{"formula": "K2TlInCl8", "sg": "I-4, #82", "xc": "r²SCAN", "remark": "without LO-TO splitting", "ω_max(Γ) [cm^-1]": 314}